First-principles data

We ran HSE06 on S on O's site next to a vacancy of Ga in β-Ga2O3 (space group C2/m) (remark: S_O–v_Ga can rearrange into a lower defect; v_Ga can rearrange into a lower defect) and found that its complex binding energy (Fermi energy at the conduction band edge, positive if bound) is 0.64 eV and its complex binding energy (neutral defects, positive if bound) is 4.09 eV.
When Ti$_5$C$_4$ (space group #87) is calculated with GFN1-xTB (tight binding), the G$_H$ is 105.7 GPa, the VRH Young's modulus is 276.6 GPa, the elastic tensor component C$_{11}$ is 384.1 GPa, the elastic tensor component C$_{12}$ is 166.7 GPa, the elastic tensor component C$_{13}$ is 166.7 GPa and the elastic tensor component C$_{33}$ is 394.0 GPa.
We ran HSE06 on TiIrRhIn (space group I-4m2) and found that its N(E) within ~0.4 eV of E$_F$ is 0.222 states/eV per atom.
We ran r2SCAN on Co$_2$YCaSi$_4$ (space group #38) and found that its dip position in the reflection spectrum is 520 nm and its minimum reflectance of the dip is 34 %.